Computed values

BaPtSi (P213); r²SCAN; crystal density 8.04 g/cc; cohesive energy 5.21 eV per atom; total DOS at the Fermi energy 0.21 per eV per atom